compound, symmetry, functional, computed lowest direct energy gap with spin–orbit effects [eV]
Hg3SeS, P21/m, r2SCAN+rVV10, 0.93
AsO5Ta, P4/n, r2SCAN, 4.39
BaS4Sb2, Cc, r2SCAN+rVV10, 1.98
beta-HfIN, -, r2SCAN+rVV10, 2.08